DFT results

Compound & Space group & Functional & Remark & Result \\
\hline
LuV₂O₆ & #2 & r2SCAN+DMFT at 600 K & - & DMFT magnetic-ion character of the band-edge states (lesser of the two edge values, 0 if there is no gap or a broad band defines it) 35 % \\
YScAg₆ & #12 & r²SCAN & - & plasma frequency 4.64 eV; RMS Fermi velocity 5.86 ×10⁵ m/s; product of resistivity and mean free path 14.4 ×10⁻¹⁶ Ω m²; lowest Drude plasma frequency 3.64 eV; maximum plasma energy ħω_p 5.14 eV; product of bulk resistivity and mean free path (ρ0λ) along the optimal axis 12.0 ×10⁻¹⁶ Ω m² \\
C₄Nb₇Mo & #156 & GGA-PBEsol & - & bulk modulus 239 GPa \\
TlRa₂Ca₃Cu₄O₁₁ & #25 & r²SCAN & - & average Bader volume of Tl 19.0 Å3; average Bader volume of Ra 24.8 Å3; average Bader volume of Ca 11.0 Å3; average Bader volume of Cu 10.8 Å3; average Bader volume of O 12.9 Å3 \\
TaMoN & #129 & r2SCAN, from the optical spectrum & - & free-carrier plasma energy 5.53 eV \\
TlAgSn2Cl6 & P1 & r2SCAN+rVV10 & - & energy above the hull (EAH) 55 meV per atom; E_coh per atom 3.12 eV/atom; crystallographic density Dx 4.54 g cm⁻³; ΔEf with SOC -1.058 eV/atom \\
ScMgRhGa & #216 & r²SCAN & metallic, and in good metals electrons carry most of the heat & ratio of bulk to shear moduli (K/G) 2.64; longitudinal elastic wave velocity (vl) 5.13 km/s; transverse speed of sound 2.58 km/s; average speed of sound 2.89 km/s; Debye temperature (ΘD) 336 K; minimum phonon thermal conductivity 0.88 W/mK \\
VCrIr₂ & #123 & r²SCAN & - & width of the hyperbolic region 0.00 eV; ⟨ε2^inter⟩ (800–2500 nm) 66 \\